Computed values

Compound  Space group  Method  Remark  Result
Ca2NF (calcium nitride fluoride)  I41/amd, #141  DFT-LDA  -  volume of the conventional unit cell (Z = 4) 231.9 Å³
Pb3Zr2O7  I4/mmm, #139  r2SCAN meta-GGA  -  volume of the conventional unit cell 363.5 Å³; number of atoms in the cell 24
Ta2TiVSi4  Pmm2, #25  OFR2  -  volume of the conventional unit cell 118.3 Å³; number of atoms in the cell 8
SiPd2  I4/mmm, #139  GGA-PBEsol  -  volume of the conventional unit cell 82.82 Å³; number of atoms in the cell 6
SrCaAuP  F-43m, #216  DFT-LDA  -  volume of the conventional unit cell 363.8 Å³; number of formula units Z 4
LuMoO4  P-1, #2  r²SCAN+rVV10  -  volume of the conventional unit cell 148.7 Å³; number of atoms in the cell 12; volume per atom 12.39 Å³
YInN2  R-3m  GGA-PBE  -  volume of the conventional unit cell (hexagonal axes, 12 atoms) 166.1 Å³
A15 Ta3Si  -  GGA-PBE  -  volume of the conventional unit cell (8 atoms) 134.7 Å³; volume per atom 16.84 Å³
Y2ScIrS6  P21/c  r2SCAN meta-GGA  -  volume of the conventional unit cell (Z = 2) 397.8 Å³
TaTe4 (tantalum tetratelluride)  P4/mcc, #124  PET-OMat-S (machine-learned potential)  -  volume of the conventional unit cell (10 atoms) 299.9 Å³
MnFe2Ge2  Pbcm, #57  GGA-PBE  -  volume of the conventional unit cell (20 atoms) 267.2 Å³
HgZn2Se3  Cc, #9  HSE06 hybrid DFT  -  volume of the conventional unit cell (Z = 4) 601.4 Å³
IrRu3  P63/mmc, #194  OFR2  -  volume of the conventional unit cell 108.5 Å³; number of atoms in the cell 8
Ba2Pd3SnSb4  P-4m2, #115  r²SCAN+rVV10  -  volume of the conventional unit cell (Z = 1) 257.3 Å³
Ir2Mo3O12  P213, #198  r²SCAN+U  -  volume of the conventional unit cell (68 atoms) 1192 Å³
Ca2InOsO6  P21/c  r2SCAN meta-GGA  -  volume of the conventional unit cell 244.8 Å³; number of atoms in the cell 20
CuInI4  C2/m  r²SCAN+D3(BJ)  -  volume of the conventional unit cell 402.1 Å³; number of formula units Z 2
Ca3HfSnO7  I4mm, #107  MACE-MPA-0 (machine-learned potential)  -  volume of the conventional unit cell (24 atoms) 335.8 Å³
GdAg14Cd6GaSn6Te14Se14  C2, #5  r²SCAN+rVV10  -  volume of the conventional unit cell (Z = 2) 3334 Å³
CsRbIn2Br4  P1, #1  GGA-PBEsol  -  volume of the conventional unit cell (24 atoms) 934.9 Å³
LuNi2Ge2  I4/mmm, #139  MACE-MPA-0 (machine-learned potential)  -  volume of the conventional unit cell (10 atoms) 158.0 Å³
rock-salt PbSe  Fm-3m  GGA-PBE  -  volume of the conventional unit cell (Z = 4) 239.5 Å³
Sc4Mg3Ag3  P4mm, #99  r2SCAN meta-GGA  -  volume of the conventional unit cell 417.0 Å³; number of atoms in the cell 20; volume per atom 20.85 Å³
RbSrTiNbO6  Cm, #8  r2SCAN meta-GGA  -  volume of the conventional unit cell 258.0 Å³; number of atoms in the cell 20
FeF2 (ferrous fluoride)  Pbcn, #60  r²SCAN+U  -  volume of the conventional unit cell (Z = 4) 146.5 Å³; volume per atom 12.21 Å³
MnRhSi  Pnma, #62  GGA-PBEsol  -  volume of the conventional unit cell (Z = 4) 158.5 Å³
Ti2AlC  R-3m, #166  GGA-PBEsol  -  volume of the conventional unit cell (hexagonal axes, Z = 3) 164.2 Å³; volume per atom 13.68 Å³
ScNiPtAl  F-43m, #216  r2SCAN meta-GGA  -  volume of the conventional unit cell 237.6 Å³; number of atoms in the cell 16; volume per atom 14.85 Å³
rhombohedral lanthanum aluminum oxide  -  MACE-MPA-0 (machine-learned potential)  -  volume of the conventional unit cell (hexagonal axes, Z = 6) 335.2 Å³; volume per atom 11.17 Å³
CdSnSSe  R3m  SevenNet-l3i5 (machine-learned potential)  -  volume of the conventional unit cell (hexagonal axes, Z = 3) 291.7 Å³; volume per atom 24.31 Å³
Sc2Mg3Cu4  P-3m1  r2SCAN meta-GGA  -  volume of the conventional unit cell (Z = 1) 149.9 Å³; volume per atom 16.66 Å³
MnCu8  I4/mmm, #139  MACE-MPA-0 (machine-learned potential)  not the ground state  volume of the conventional unit cell (18 atoms) 221.9 Å³